First-principles data

* orthorhombic O20 Sn7 Ti3 (#65), gap: own, wavelength: 633, height: 127: MPB, on r²SCAN min. pitch of two adjacent waveguides operating at 633 nm 828 nm